DFT results

Formula & Symmetry & Case & Functional & Remark & Result & observed \\
\hline
Al$_7$NP$_6$ & I$\bar{4}$m2, tetragonal & - & PBEsol & - & hole effective mass (harmonic mean over directions) 0.371 m_e; Voigt–Reuss–Hill shear modulus 48.84 GPa; Hill-averaged Young's modulus 125.1 GPa; c$_{11}$ 172.2 GPa; c$_{12}$ 49.92 GPa & - \\
KLaO$_2$ (potassium lanthanum oxide) & P6$_3$/mmc, hexagonal & - & PBEsol & doubtful & hole effective mass (harmonic mean over directions) 1.722 m_e & - \\
Ba$_8$Sn$_3$GeP$_8$ & P1, triclinic & - & r2SCAN & doubtful & hole effective mass (harmonic mean over directions) 0.660 m_e & - \\
orthorhombic stannous selenide & Pnma, orthorhombic & +6.75% shear strain between [100] and [001] & r2SCAN+rVV10 & - & hole effective mass (harmonic mean over directions) 0.307 m_e; strain energy E$_s$ 7.456 meV/atom; τ$_{shear}$ 1.271 GPa & unstrained SnSe (orthorhombic, distorted NaCl, Pnma): hole mass = 0.15 m_e \\
Ga5P3As2 & R3m & - & PBEsol & - & hole effective mass (harmonic mean over directions) 0.155 m_e; Voigt–Reuss–Hill shear modulus 48.89 GPa; Hill-averaged Young's modulus 121.4 GPa; c$_{11}$ 151.7 GPa; c$_{12}$ 45.99 GPa & - \\
AgAsO$_3$ & C2/m, monoclinic & - & PBEsol+D3(BJ) & doubtful & hole effective mass (harmonic mean over directions) 0.767 m_e & - \\
Cs$_2$K$_2$NaLi$_3$Te$_4$ & Fmm2, orthorhombic & - & vdW-DF2 & - & hole effective mass (harmonic mean over directions) 0.903 m_e; formation energy referenced to the P4mm phases of CsKNa$_2$Te$_2$ and CsKLi$_2$Te$_2$ 8.417 meV/atom & - \\
Zn$_3$CdBi$_2$P$_2$N$_8$ & P1, triclinic & - & PBEsol & doubtful & hole effective mass (harmonic mean over directions) 0.563 m_e & - \\
Ba$_4$SO$_3$ & P$\bar{4}$3m, cubic & - & r2SCAN & doubtful & hole effective mass (harmonic mean over directions) 3.144 m_e & - \\
BeMgSi$_2$P$_4$ & I$\bar{4}$, tetragonal & - & TASK & - & hole effective mass (harmonic mean over directions) 0.433 m_e & - \\
Ba$_2$SrMoO$_6$ (barium strontium molybdenum oxide) & Fm$\bar{3}$m, cubic & - & r2SCAN & doubtful & hole effective mass (harmonic mean over directions) 1.978 m_e & - \\
K$_2$NaNbO$_4$ (potassium sodium niobium oxide) & I$\bar{4}$, tetragonal & - & PBEsol & doubtful & hole effective mass (harmonic mean over directions) 4.250 m_e & - \\
MgCd$_2$Zn$_2$O$_5$ (magnesium cadmium zinc oxide) & P1, triclinic & -2% biaxial strain in the (001) plane & r2SCAN & doubtful & hole effective mass (harmonic mean over directions) 0.602 m_e & - \\
K2CaPbCl6 & Fm-3m & - & r2SCAN & - & hole effective mass (harmonic mean over directions) 1.063 m_e; median optical transition energy 8.619 eV & - \\
NaSbO3 & Cmcm & +2% uniaxial strain along [010], other dimensions held & optB88-vdW & doubtful & hole effective mass (harmonic mean over directions) 1.653 m_e & - \\
Bi$_2$O$_2$S (bismuth oxysulphide) & Pnnm, orthorhombic & - & PBEsol & doubtful & hole effective mass (harmonic mean over directions) 0.749 m_e & - \\